First-principles data

We ran r2SCAN+U on SmTiO3 (Pnma) (at 600 K) and found that its phonon thermal conductivity along the a axis is 3.3 W/(m K), its lattice thermal conductivity along the b axis is 3.3 W/(m K) and its c-axis phonon thermal conductivity k_ph is 3.3 W/(m K).
We ran r2SCAN on MnPtZn2 (I4/mmm) and found that its Fermi-level density of states g(E_F) in the presence of SOC is 0.25 per eV per atom and its cohesive energy with SOC is 3.32 eV/atom.
When holes in Y3CuGeS7 (P63) is calculated with r2SCAN + spin-orbit coupling, the Seebeck coefficient at 900 K and a carrier concentration of 1e+18 cm⁻³ is 712 uV/K, the Seebeck coefficient at 900 K and a carrier concentration of 1e+19 cm⁻³ is 514 uV/K, the Seebeck coefficient at 900 K and a carrier concentration of 1e+20 cm⁻³ is 316 uV/K and the Seebeck coefficient at 900 K and a carrier concentration of 1e+21 cm⁻³ is 126 uV/K.
We ran r2SCAN with HSE06 band edges on O_i in SrCa4O5 (C2/m) (at the allowed chemical potentials that minimize its formation energy) and found that its defect formation energy of the +1 charge state for E_F at the valence band edge is 1.60 eV, its defect formation energy of the 0 charge state for E_F at the valence band edge is 1.99 eV, its defect formation energy of the -1 charge state for E_F at the valence band edge is 5.33 eV and its defect formation energy of the -2 charge state for E_F at the valence band edge is 8.39 eV.
We ran r2SCAN+rVV10 on Sc(HCO2)3 (R-3c) and found that its u_rms of Sc along c at 298 K is 0.088 Å, its square root of the mean-square displacement (MSD) of Sc along an axis normal to c at 298 K is 0.140 Å, its u_rms of H along c at 298 K is 0.188 Å, its square root of the mean-square displacement (MSD) of H along an axis normal to c at 298 K is 0.222 Å, its u_rms of C along c at 298 K is 0.118 Å and its square root of the mean-square displacement (MSD) of C along an axis normal to c at 298 K is 0.143 Å.
When CsPtNpO6 (Imma) is calculated with HSE06, the calculated single-spin-channel band gap is 1.47 eV.
When ZnMnO2 (I-42d) is calculated with r2SCAN+U, the V/N is 12.5 A^3/atom.
When electrons in the conduction band of Ba3Si2B6O16 (P-1) is calculated with HSE06 + spin-orbit coupling, the Seebeck coefficient at 300 K and a carrier concentration of 1e+18 cm⁻³ is -424 uV/K, the Seebeck coefficient at 300 K and a carrier concentration of 1e+19 cm⁻³ is -232 uV/K, the Seebeck coefficient at 300 K and a carrier concentration of 1e+20 cm⁻³ is -79 uV/K and the Seebeck coefficient at 300 K and a carrier concentration of 1e+21 cm⁻³ is -15 uV/K.